Crystal; Space group; Theory; Remark; Result
CsLaRu2O7; P4/mmm; DFT-r2SCAN; -; "maximum atomic magnetic moment μ_max 1.19 μB; magnetisation μ0M 0.00 T; energy gain of the FM state over the most stable alternative spin configuration -56 meV per magnetic atom"
CsBi2Fe2O7; P312; r2SCAN+U; -; "maximum atomic magnetic moment μ_max 4.00 μB; magnetisation μ0M 0.51 T; spin polarization ratio at the Fermi energy (absolute value) 26 %; energy gain of the FM state over the most stable alternative spin configuration 60 meV per magnetic atom"
LiGd2RuO6; P2_1/c; DFT-PBE; -; "maximum atomic magnetic moment μ_max 6.76 μB; magnetisation μ0M 1.09 T"
MnCrO3; P-1; r2SCAN+U; -; "maximum atomic magnetic moment μ_max 3.31 μB; magnetisation μ0M 0.00 T; energy gain of the FM state over the most stable alternative spin configuration -32 meV per magnetic atom"
SrFeF4; I4/mcm; r2SCAN+U; -; "maximum atomic magnetic moment μ_max 3.45 μB; magnetisation μ0M 0.00 T; energy gain of the FM state over the most stable alternative spin configuration 0.0 meV per magnetic atom"
TiVO4; C2221; r2SCAN+U; -; "maximum atomic magnetic moment μ_max 0.81 μB; magnetisation μ0M 0.17 T; energy gain of the FM state over the most stable alternative spin configuration 1 meV per magnetic atom"
Cs4RhO4; I4/m; DFT-r2SCAN; -; "maximum atomic magnetic moment μ_max 1.34 μB; magnetisation μ0M 0.00 T; energy gain of the FM state over the most stable alternative spin configuration -10 meV per magnetic atom"
FeThI4Cl2; C2/c; r2SCAN+U; the magnetic order is undecided; "maximum atomic magnetic moment μ_max 3.61 μB; magnetisation μ0M 0.00 T; energy gain of the FM state over the most stable alternative spin configuration 0.0 meV per magnetic atom"